DFT results

La2BaSe3 [P-3m1, #164]
functional: DFT-r2SCAN
conventional cell volume: 184.5 Å³
number of formula units Z: 1

SnPb2MgS4 [P2/m, #10]
functional: DFT-HSE06
conventional cell volume: 191.4 Å³
number of atoms in the cell: 8

NaMoO6As [Pna2_1, #33]
functional: DFT-r2SCAN
conventional cell volume (Z = 4): 448.9 Å³
volume per atom: 12.47 Å³

Cd2NaRb3F9 [P-3m1, #164]
functional: DFT-r2SCAN
conventional cell volume (Z = 1): 249.3 Å³
volume per atom: 16.62 Å³